Calculated properties

According to DFT-LDA, GaAlN2 in Pmc21 (-2% biaxial strain in the (001) plane) has a calculated electronic band gap of 3.14 eV.

At the HSE06 hybrid DFT level, a random alloy of Bi2O2Te0.125Se0.875 in I4/mmm, No. 139 shows a calculated electronic band gap of 0.95 eV.